Simulation summary

IrTlTe₂ (P3̄m1, No. 164) by HSE06 -> conventional cell volume 110.7 Å³, number of atoms in the cell 4
EuSbF₈ (P2₁/m, No. 11) by r2SCAN -> cell volume V 282.8 Å³, number of atoms in the cell 20
Tl₂Ca₂SrAs₄ (C2/m, No. 12) by r2SCAN -> volume of the unit cell 541.0 Å³, number of formula units Z 2
β-SrCN2 (R-3m) by rev-vdW-DF2 -> unit cell volume (hexagonal axes, Z = 3) 205.0 Å³, volume per atom 17.08 Å³
Y6Ni16SnGe6 (Fm-3m) by r2SCAN -> cell volume (Z = 4) 1711 Å³, volume per atom 14.75 Å³
LiAs₃ (C2/m, No. 12) by PBEsol -> cell volume V (Z = 2) 150.7 Å³
CaMg2InO (P4/mmm) by MACE-MPA-0 (machine-learned potential) -> cell volume (Z = 1) 96.09 Å³
Au₅W (P6̄2m, No. 189) by EAM (force field) -> volume of the conventional unit cell 104.1 Å³, number of formula units Z 1